First-principles data

r2SCAN+rVV10 with HSE06 band edges gives C2/m CuNbO3(110) on F-43m CdTe(100) a valence band discontinuity ΔE_v (positive if higher in the film) of -1.38 eV and a conduction band discontinuity ΔE_c (positive if higher in the film) of -0.433 eV.
r2SCAN gives Sb6O7(SO4)2 [#37] an electron mass parallel to the c-axis of 0.64 mₑ, an electron m* (∥ a) of 1.3 mₑ and a conduction-band effective mass along b of 6.5 mₑ.
vdW-DF2 predicts that InGeS [#166] has a volume of 28.8 Å3/atom.
r2SCAN gives Mg4SnGe [R-3m] (at 600 K) an upper cut-off frequency enclosing 50% of the integrated spectral thermal conductivity κ(ω) for 100 nm grains of 78 cm⁻¹ and an upper cut-off frequency enclosing 90% of the integrated spectral thermal conductivity κ(ω) for 100 nm grains of 210 cm⁻¹.